First-principles data

Calculations on C6H20N2O9Pt [P-1, triclinic] with r2SCAN+rVV10 yield an average partial charge on nitrogen by Bader partitioning of -1.10 e, an average partial charge on hydrogen by Bader partitioning of 0.40 e, an average partial charge on platinum by Bader partitioning of 1.59 e, an average partial charge on carbon by Bader partitioning of 0.56 e and an average partial charge on oxygen by Bader partitioning of -1.20 e.
With DFT (r2SCAN), we obtain for Gd(SO4)(OH) [P21/c] an average partial charge on gadolinium by Bader partitioning of 2.31 e, an average partial charge on hydrogen by Bader partitioning of 0.60 e, an average partial charge on sulfur by Bader partitioning of 4.12 e and an average partial charge on oxygen by Bader partitioning of -1.41 e.
Calculations on CsLaTiS4 [P2_12_12_1, orthorhombic] with r2SCAN+rVV10 yield an average partial charge on cesium by Bader partitioning of 0.84 e, an average partial charge on lanthanum by Bader partitioning of 1.94 e, an average partial charge on titanium by Bader partitioning of 1.77 e and an average partial charge on sulfur by Bader partitioning of -1.14 e.
With r2SCAN+rVV10, we obtain for CaLaBi6 [P4/mmm, tetragonal] an average partial charge on calcium by Bader partitioning of 1.38 e, an average partial charge on lanthanum by Bader partitioning of 1.43 e and an average partial charge on bismuth by Bader partitioning of -0.47 e.
With DFT (r2SCAN), we obtain for Ti2Te [I4/mmm] an average partial charge on titanium by Bader partitioning of 0.65 e and an average partial charge on tellurium by Bader partitioning of -1.29 e.
Calculations on C6H16I2N2Pd [C2/c] with r2SCAN+rVV10 yield an average partial charge on nitrogen by Bader partitioning of -1.03 e, an average partial charge on hydrogen by Bader partitioning of 0.05 e, an average partial charge on palladium by Bader partitioning of 0.41 e, an average partial charge on carbon by Bader partitioning of 0.28 e and an average partial charge on iodine by Bader partitioning of -0.38 e.
With r2SCAN+rVV10, we obtain for In2Se3 [Cc, monoclinic] an average partial charge on indium by Bader partitioning of 1.11 e and an average partial charge on selenium by Bader partitioning of -0.74 e.
Calculations on Ag3Bi3GeS8 [R-3m, rhombohedral] with DFT (r2SCAN) yield an average partial charge on silver by Bader partitioning of 0.51 e, an average partial charge on bismuth by Bader partitioning of 1.31 e, an average partial charge on germanium by Bader partitioning of 1.40 e and an average partial charge on sulfur by Bader partitioning of -0.86 e.
Calculations on AgMo2SbO8 [I-4, tetragonal] with DFT (r2SCAN) yield an average partial charge on silver by Bader partitioning of 0.82 e, an average partial charge on molybdenum by Bader partitioning of 2.72 e, an average partial charge on antimony by Bader partitioning of 2.16 e and an average partial charge on oxygen by Bader partitioning of -1.05 e.
Calculations on C14H17Cl3CuN2O2 [P-1, triclinic] with r2SCAN+rVV10 yield an average partial charge on nitrogen by Bader partitioning of -0.87 e, an average partial charge on hydrogen by Bader partitioning of 0.04 e, an average partial charge on copper by Bader partitioning of 1.15 e, an average partial charge on carbon by Bader partitioning of 0.20 e, an average partial charge on oxygen by Bader partitioning of -1.20 e and an average partial charge on chlorine by Bader partitioning of -0.19 e.
Calculations on K3La(PO4)2 [P21/m] with DFT (r2SCAN) yield an average partial charge on potassium by Bader partitioning of 0.87 e, an average partial charge on lanthanum by Bader partitioning of 2.28 e, an average partial charge on phosphorus by Bader partitioning of 3.85 e and an average partial charge on oxygen by Bader partitioning of -1.57 e.
Calculations on Y4GaN3 [P6_3/mmc, hexagonal] with DFT (r2SCAN) yield an average partial charge on yttrium by Bader partitioning of 1.83 e, an average partial charge on gallium by Bader partitioning of -1.34 e and an average partial charge on nitrogen by Bader partitioning of -1.99 e.
Calculations on Ca2Pd6Bi [C2/m] with DFT (r2SCAN) yield an average partial charge on calcium by Bader partitioning of 1.42 e, an average partial charge on palladium by Bader partitioning of -0.50 e and an average partial charge on bismuth by Bader partitioning of 0.18 e.
With DFT (r2SCAN), we obtain for Cr2RhTe4 [Fdd2, orthorhombic] an average partial charge on chromium by Bader partitioning of 0.96 e, an average partial charge on rhodium by Bader partitioning of -0.11 e and an average partial charge on tellurium by Bader partitioning of -0.45 e.
With DFT (r2SCAN), we obtain for VNi5Ga4 [P4/mmm] an average partial charge on vanadium by Bader partitioning of 1.00 e, an average partial charge on nickel by Bader partitioning of -0.46 e and an average partial charge on gallium by Bader partitioning of 0.33 e.
With DFT (r2SCAN), we obtain for Mn3Ni2RhP3 [Amm2, orthorhombic] an average partial charge on manganese by Bader partitioning of 0.95 e, an average partial charge on nickel by Bader partitioning of -0.01 e, an average partial charge on rhodium by Bader partitioning of -0.38 e and an average partial charge on phosphorus by Bader partitioning of -0.82 e.